Calculations on monoclinic Pb2ZnO2I2 in C2/m, No. 12 with HSE06 yield a calculated band-gap energy of 3.1 eV.

Calculations on Li on the Sr site in trigonal SrAs2O6 in P-31m, No. 162 with DD-RSH-CAM yield a (1+/0) level relative to the valence band maximum of 2.65 eV, a (1+/0) level's depth below the conduction band minimum of 4.95 eV, a (0/1-) level relative to the valence band maximum of 2.79 eV and a (0/1-) level's depth below the conduction band minimum of 4.82 eV.

Calculations on orthorhombic Yb3SiO in Pnma, No. 62 with r²SCAN yield an average atomic basin volume of ytterbium from Bader analysis of 17.1 Å³, an average atomic basin volume of silicon from Bader analysis of 36.5 Å³ and an average atomic basin volume of oxygen from Bader analysis of 12.5 Å³.

With r²SCAN, we obtain for monoclinic Li4Sr2MgGe2N6 in C2/m, No. 12 a calculated band-gap energy of 3.0 eV.

Calculations on the (0001) surface of SrPdWO6 in P312 (ending in half a plane of Sr over 3 O, from the bulk band edges) with HSE06 yield an E_vac − E_VBM of 5.2 eV.

With r2SCAN+rVV10, we obtain for TaO2(100)/LaRhO3(110) a closest atomic contact across the interface of 1.81 Å.

Calculations on Fm-3m Co2FeAl(110) on Pm-3m SrTiO3(110) with r2SCAN+rVV10 with HSE06 band edges (remark: this method failed a lab check: a barrier's change between two metals on one substrate) yield an n-type Schottky barrier of 0.197 eV and a p-type Schottky barrier of 3.14 eV.

With GW (G0W0 from PBEsol), we obtain for monoclinic Ge2H12B2N2 in P2_1/c, No. 14 (at 4 gigapascals) a calculated band-gap energy of 5.3 eV.

Calculations on TiCuAuZn in F-43m with r²SCAN yield a compression modulus of 150 GPa.

Calculations on orthorhombic Sc3Mg2Zr2 in Cmmm, No. 65 with r²SCAN yield an ωp of 2.49 eV, a root-mean-square Fermi velocity of 2.83 ×10⁵ m/s, a product of electrical resistivity ρ and carrier mean free path λ of 24.5 ×10⁻¹⁶ Ω m², a lowest free-carrier plasma energy of 2.10 eV, an ωp,max of 2.67 eV and a best-axis ρλ of 21.1 ×10⁻¹⁶ Ω m².

With r2SCAN+U shifted to the HSE06 gap, we obtain for triclinic KFe2Al3Si2O10(OH)2 in P1, No. 1 a photon energy at which the direct absorption coefficient reaches 1 μm⁻¹ of 3.96 eV, a calculated optical absorption onset relative to Eg of 0.16 eV, a photon energy at which the direct absorption coefficient reaches 10 μm⁻¹ of 6.77 eV, an α_dir(589 nm) of 0.00 per μm and a η_max of an ideal 0.5 μm thick solar cell (direct transitions only) of 0.0 %.

With r2SCAN with HSE06 band edges, we obtain for Al on the Si site in monoclinic CaMgSi2O6 in C2/c, No. 15 (in the growth limit that most favours this defect) an E_form (EF at midgap) of 0.81 eV.